{"compound": "NbIrPd", "space_group": "Cmcm", "method": "DFT-r2SCAN", "quadrupole coupling size (Pd) [MHz]": 60.8, "highest NQR line (Pd) [MHz]": 18.2}
{"compound": "Sc2Te3", "space_group": "R-3c", "method": "DFT-r2SCAN", "density [g/cm³]": 5.128, "mean distance to the nearest neighbour [Å]": 2.914, "lattice constant a [Å]": 7.278, "lattice constant c [Å]": 20.02, "mean distance from the Sc site to its 6 nearest neighbours [Å]": 2.929, "expt.": "Sc2Te3 (phase not stated): density 5.29 g/cm³"}
{"compound": "ordered GaTe0.5Se0.5", "space_group": "P3m1", "system": "neutral vacant Se site (site 3 of 3), cell size N_atoms = 36", "method": "r2SCAN+D3(BJ)", "mean outward shift of the defect site's first shell of neighbours [Å]": -0.280, "largest shift of a host atom [Å]": 0.283}
{"compound": "Rb2SbO(OH)5", "space_group": "P-1", "method": "DFT-r2SCAN", "energy above hull [meV/atom]": 0.0, "cohesive energy [eV/atom]": 3.77, "density [g/cm³]": 3.94, "formation energy with spin-orbit coupling [eV/atom]": -1.423}
{"compound": "Ag2SiS3", "space_group": "P2_1/c", "system": "[010] axis strained uniaxially by +2%", "method": "DFT-HSE06", "calculated band gap [eV]": 2.5}
{"compound": "GeAs2Se4", "space_group": "R-3m", "method": "r2SCAN+SOC", "remark": "The undoped crystal's own electrons and holes change the coefficient by 10 μV/K or more up to 10¹⁸ per cm³ at 600 K and up to 10¹⁹ at 900 K, and the second set's often at heavier doping and lower temperature too. Those values, of which some even have their sign reversed, hang on the gap, and on giving electrons and holes the same relaxation time. r2SCAN usually makes a gap too narrow. HSE06 gives these bands a gap of 0.75 eV", "undoped Seebeck coefficient (c, 300 K) [μV/K]": 712, "undoped Seebeck coefficient (c, 600 K) [μV/K]": 384, "undoped Seebeck coefficient (c, 900 K) [μV/K]": 217}
{"compound": "double perovskite NiMnIn2O6", "method": "r2SCAN+U and PBEsol+U", "electronic permittivity": 7.03, "ionic permittivity": 17.3, "refractive index": 2.65, "birefringence": 0.065, "reflectance below the gap": 0.205, "electronic polarisability [Å³ per formula unit]": 16.6}
{"compound": "VCoRhPt", "space_group": "Pmmm", "method": "DFT-r2SCAN", "formation energy [eV/atom]": -0.4}
{"compound": "Pb2WO5", "space_group": "C2/m", "method": "DFT-r2SCAN", "vibrational free energy (50 K) [meV/atom]": 54, "vibrational free energy (100 K) [meV/atom]": 49, "vibrational free energy (200 K) [meV/atom]": 30, "vibrational free energy (298 K) [meV/atom]": 2, "vibrational free energy (600 K) [meV/atom]": -122, "vibrational free energy (1000 K) [meV/atom]": -341}
{"compound": "YBi2Cu2O4Se2", "space_group": "I4/mmm", "method": "DFT-r2SCAN", "interband ε2 (0.5 eV)": 15, "interband ε2 (0.75 eV)": 3.6, "interband ε2 (1 eV)": 0.34, "interband ε2 (1.25 eV)": 0.38, "interband ε2 (1.5 eV)": 0.30, "interband ε2 (2 eV)": 1.9}
{"compound": "Zr2SeS2", "space_group": "C2/c", "method": "DFT-r2SCAN", "nearest neighbours (Zr–S) [Å]": 2.55, "nearest neighbours (Zr–Se) [Å]": 2.71}
{"compound": "CdTe", "space_group": "P6_422", "system": "F replacing Te, at the chemical potential limit most favorable to the defect", "method": "r2SCAN+rVV10 with HSE06 band edges", "formation energy with Fermi level in mid gap [eV]": 1.09}